Calculated properties

FeIr<sub>3</sub> (Pm-3m), with the lattice vectors of UIr<sub>3</sub> / HSE / computed band gap 0.00 eV
Ti5PS4 (P-6m2) / GGA-PBEsol / computed band gap 0.00 eV
K2MgPuO6 (Fm-3m) / HSE / computed band gap 2.21 eV
Nb<sub>2</sub>ZnCl<sub>6</sub> (C2/m), with the lattice vectors of Nb<sub>2</sub>CdCl<sub>6</sub> / HSE06+D3(BJ) / computed band gap 0.00 eV
β-SrGe(PO<sub>4</sub>)<sub>2</sub> / r²SCAN / computed band gap 5.26 eV
GeAsSe (Pnna), +3% biaxial strain parallel to (001) / TASK / computed band gap 1.95 eV
Bi<sub>2</sub>TeSCl<sub>2</sub> (P3m1) / r2SCAN+rVV10 / computed band gap 1.24 eV
Cs<sub>2</sub>SrH<sub>2</sub>Cl<sub>2</sub> (I4/mmm) / HSE / computed band gap 4.74 eV
NaLi2Sb (Fm-3m) / PBE0-1/3 / computed band gap 2.20 eV
Ca4NiGa3 (Pmm2) / r²SCAN / computed band gap 0.00 eV
Al<sub>5</sub>InP<sub>2</sub>As<sub>4</sub> (P3m1) / vdW-DF-C09 / computed band gap 0.81 eV
BaSr<sub>2</sub>FeO<sub>5</sub> (Immm) / r²SCAN / computed band gap 0.00 eV